Computed values

DFT (LDA) gives Sc5Co4Ge (space group P4/mmm) (remark: doubtful) a mean atomic volume of 15 A^3/atom.
DFT-HSE06 predicts that Cs2S6Sb2Sn (space group P-3, no. 147) has a calculated band gap of 2.0 eV.
r2SCAN+rVV10 predicts that La7PtCl12 (space group R-3) has an average net Bader charge per La atom of 1.72 e, an average net Bader charge per Pt atom of -2.68 e and an average net Bader charge per Cl atom of -0.78 e.
r2SCAN + SOC predicts that BCo2 (space group I4/mcm, no. 140) has a magnetic anisotropy energy density of -1.99 MJ/m³, a magnetic anisotropy energy (MAE) of -0.16 meV per magnetic atom and a spin-only magnetisation of 1.23 T. When it is measured, the saturation moment per atom is 0.507 μB (Al2Cu type, bulk magnetic measurements).
DFT-HSE06 gives MnO6OsRb (space group P312, no. 149) a calculated band gap of 1.8 eV.
DFT-r2SCAN gives HgAl2Se4 (space group Fd-3m) (at 300 K) a cubic force at classical thermal amplitudes (% of harmonic) of 18, a 4ph percentage of the scattering rate of heat-carrying modes of 9 and a percent of lattice heat conduction due to interband phonon tunneling of 12.
r2SCAN+rVV10 gives amorphous Si50B30K20 oxide (remark: a learned potential made the glass; this method failed its lab check; its conductivities tend to be low) a κ_AF(100 K) of 0.341 W/(m·K), a κ_AF(150 K) of 0.450 W/(m·K), a κ_AF(200 K) of 0.528 W/(m·K), a κ_AF(250 K) of 0.586 W/(m·K), a κ_AF(400 K) of 0.695 W/(m·K) and a κ_AF(500 K) of 0.738 W/(m·K).
rVV10 gives Pt2Se10SnV2 (space group Cm, no. 8) a mean atomic volume of 23 A^3/atom.